Task: estimate the DFT-r2SCAN result for B2 NiAl (space group Pm-3m).
Answer: cell volume (2 atoms) 23.42 Å³

Q: What does WC give for Ga3PAs2 (space group Imm2)?
A: The cell volume (Z = 2) is 266.3 Å³.

Task: estimate the optB88-vdW result for LaRu2Zn2C (space group P4/mmm).
Answer: cell volume (Z = 1) 96.28 Å³

Q: What does HSE06+D3 give for BrClO4 (space group P2_1)?
A: The cell volume (12 atoms) is 215.5 Å³.

Q: What does DFT-PBEsol give for Ba4YSbO8 (space group Cmmm)?
A: The cell volume is 468.8 Å³, the number of atoms in the cell is 28 and the volume per atom is 16.74 Å³.

Q: What does DFT-HSE06 give for Ba2PdO4 (space group Cmmm)?
A: The cell volume (14 atoms) is 267.6 Å³ and the volume per atom is 19.11 Å³.

Q: What does DFT-r2SCAN give for Fe3Ir3Ga2 (space group Pmmm)?
A: The cell volume is 106.6 Å³ and the number of formula units Z is 1.

Q: What does DFT-PBEsol give for Na5Li (space group P-3m1)?
A: The cell volume (Z = 1) is 201.3 Å³.

Q: What does DFT-r2SCAN give for Hf2ZrTiO8 (space group I-42m)?
A: The cell volume is 263.0 Å³ and the number of formula units Z is 2.

Task: estimate the DFT-PBEsol result for dichromium carbide (Cr2C) (space group P-31m).
Answer: cell volume (Z = 3) 86.04 Å³

Q: What does PET-OMat-S (machine-learned potential) give for MgCu2In (space group Fm-3m)?
A: The cell volume (16 atoms) is 255.4 Å³ and the volume per atom is 15.96 Å³.

Task: estimate the DFT-r2SCAN result for Co2Be2Al (space group P4/mmm).
Answer: cell volume (10 atoms) 95.30 Å³

Q: What does r²SCAN+rVV10 give for La4Te2Br3 (space group P-3m1)?
A: The cell volume (9 atoms) is 296.2 Å³.

Q: What does r²SCAN+rVV10 give for Cs2CeHg2S5 (space group P2/c)?
A: The cell volume (20 atoms) is 597.2 Å³.

Q: What does r²SCAN+D4 give for As2PoTe2 (space group R-3m)?
A: The cell volume (hexagonal axes) is 438.2 Å³, the number of atoms in the cell is 15 and the volume per atom is 29.21 Å³.

Task: estimate the DFT-r2SCAN result for Sc3ZrC3N (space group Pm-3m).
Answer: cell volume (Z = 1) 100.3 Å³ and volume per atom 12.54 Å³

Q: What does SevenNet-l3i5 (machine-learned potential) give for TiVNi8 (space group Pmmm)?
A: The cell volume is 114.5 Å³ and the number of formula units Z is 1.

Q: What does SCAN give for Ca2Zn2S3Se (space group P3m1)?
A: The cell volume is 204.5 Å³ and the number of atoms in the cell is 8.

Q: What does r²SCAN+D3(BJ) give for SrIn2SnO6 (space group R-3)?
A: The cell volume (hexagonal axes, Z = 3) is 462.2 Å³.

Task: estimate the SevenNet-0 (machine-learned potential) result for HfMn2Al5 (space group I4/mmm).
Answer: cell volume 242.5 Å³ and number of atoms in the cell 16

Q: What does DFT-r2SCAN give for Ga4PAs3 (space group Pmm2)?
A: The cell volume is 176.7 Å³ and the number of formula units Z is 1.

Q: What does PET-OMAD-S (machine-learned potential) give for Sn2CGe (space group P-4m2)?
A: The cell volume (4 atoms) is 86.51 Å³.

Task: estimate the PET-OMAD-S (machine-learned potential) result for orthorhombic MgSiN2 (space group Pna21).
Answer: cell volume 170.8 Å³ and number of formula units Z 4

Task: estimate the DFT-r2SCAN result for MgAlIn2 (space group I-4m2).
Answer: cell volume 176.0 Å³ and number of atoms in the cell 8

Task: estimate the GFN1-xTB (tight binding) result for SnSi4C5 (space group Imm2).
Answer: cell volume (20 atoms) 232.2 Å³

Q: What does DFT-r2SCAN give for YPdCu2 (space group Fm-3m)?
A: The cell volume (16 atoms) is 263.0 Å³.

Task: estimate the DFT-HSE06 result for B5NAs2Sb2 (space group R3m).
Answer: cell volume (hexagonal axes, Z = 3) 417.0 Å³

Q: What does DFT-PBEsol give for Co2HfSi2 (space group I4/mmm)?
A: The cell volume is 129.4 Å³, the number of atoms in the cell is 10 and the volume per atom is 12.94 Å³.

Q: What does DFT-r2SCAN give for WRuB4 (space group P-6m2)?
A: The cell volume (Z = 1) is 55.14 Å³ and the volume per atom is 9.190 Å³.

Q: What does optB88-vdW give for NaAgPtBr6 (space group P312)?
A: The cell volume is 263.7 Å³, the number of formula units Z is 1 and the volume per atom is 29.30 Å³.

Q: What does DFT-r2SCAN give for CaC3H3Br2 (space group P-3)?
A: The cell volume is 298.8 Å³ and the number of atoms in the cell is 18.

Q: What does DFT-r2SCAN give for CaCdSnP2 (space group R-3m)?
A: The cell volume (hexagonal axes) is 707.7 Å³, the number of atoms in the cell is 30 and the volume per atom is 23.59 Å³.